Simulation summary

Q: What does r²SCAN+rVV10 give for Ba$_2$BiFeS$_5$ (Pnma)?
A: The VB1–VB2 splitting in the spin channel of the VBM is 0.00 eV.

Q: What does r²SCAN+rVV10 give for KMnSb (P4/nmm)?
A: The VB1–VB2 splitting in the spin channel of the VBM is 0.00 eV.

Q: What does DFT-r2SCAN give for ZnMnPa$_2$O$_8$ (C2)?
A: The VB1–VB2 splitting in the spin channel of the VBM is 0.03 eV.

Q: What does DFT-r2SCAN give for GdCuO$_2$ (P6$_3$/mmc)?
A: The VB1–VB2 splitting in the spin channel of the VBM is 0.00 eV.